Calculated properties

DFT (r2SCAN) predicts that tetragonal AsLaNiRhSn in P4/nmm, tetragonal has a free-carrier plasma frequency of 4.41 eV, a Fermi velocity vF (rms) of 5.00 ×10⁵ m/s, a ρ0λ product of 13.7 ×10⁻¹⁶ Ω m², a smallest intraband plasma frequency of 3.76 eV, a Drude plasma energy (maximum over directions) of 4.70 eV and a ρλ product along the best axis of 12.4 ×10⁻¹⁶ Ω m².
hybrid DFT (HSE06) gives the Si_Zr-Sc_Zr complex in monoclinic zirconium dioxide (remark: the host may rearrange around Sc_Zr–Si_Zr(+1)) a total magnetization for charge state q = +1 of 2 μB.
DFT (r2SCAN) gives trigonal IrO₆RuSr in P312, trigonal a vib. free energy (50 K) of 66 meV/atom, a vib. free energy (100 K) of 64 meV/atom, a vib. free energy (200 K) of 54 meV/atom, a vib. free energy (298 K) of 36 meV/atom, a vib. free energy (600 K) of -53 meV/atom and a vib. free energy (1000 K) of -227 meV/atom.
DFT (r2SCAN) gives monoclinic Br₄Cl₂Rb₂Zr in C2/m, monoclinic (uniaxial [010] strain of +2%) a computed Eg (direct) of 3.314 eV.